Calculated properties

## wurtzite-stannite Cu2CdSiS4, temperature: 300
r2SCAN results
maximum directional lattice thermal conductivity at 300 K from the Boltzmann transport equation with r2SCAN: 4.43 W/m·K
isotope-pure κph at T = 300 K, averaged over directions (BTE, r2SCAN): 4.00 W/m·K
four-phonon scattering rate of heat-carrying phonons normalized to their total rate at 300 K (Boltzmann equation, r2SCAN functional): 13.0 %
κ-weighted median phonon MFP (r2SCAN, BTE, 300 K): 163.5 nm
r2SCAN phonon thermal conductivity in the a direction at 300 K from Boltzmann transport theory: 4.06 W/m·K
lattice contribution to the thermal conductivity along b at 300 K (Boltzmann transport, r2SCAN meta-GGA): 3.39 W/m·K

## Mg3Fe2Si3O12 garnet
r²SCAN+U results
mean net atomic charge of Mg from Bader analysis: 1.79 e
mean net atomic charge of Fe from Bader analysis: 2.00 e
mean net atomic charge of Si from Bader analysis: 3.30 e
mean net atomic charge of O from Bader analysis: -1.61 e

## La2S2Se in Immm
r2SCAN results
V/N: 33.4 Å^3/atom

## pyrite-type PtN2, N monovacancy (V_N), chemical potentials set by the host's decomposition products
r²SCAN with HSE06 band edges results
remark: further charges may be stable
defect formation energy of the +1 charge state for EF at the valence band edge: 1.87 eV
defect formation energy of the 0 charge state for EF at the valence band edge: 2.64 eV
defect formation energy of the -1 charge state for EF at the valence band edge: 3.99 eV

## Rb2ZrClI3Br2 in No. 8
PBEsol results
mean high-frequency relative permittivity: 3.959
long-wavelength index of refraction (isotropic average): 1.990

## Re4Xe3O10F14 in P-1
r²SCAN+rVV10 results
mh* along [10−1]: 4.8 mₑ

## Fe2PdSe3 in No. 67
r²SCAN+rVV10 results
density: 6.08 g/cc
formation energy ΔEcp relative to the most competing phases: 56 meV atom⁻¹
crystal binding energy relative to isolated atoms: 4.05 eV atom⁻¹
electronic DOS g(EF): 0.75 per eV per atom

## Fe5Al4Si in No. 123
TM results
magnetic moment per atom: 0.26 μB per atom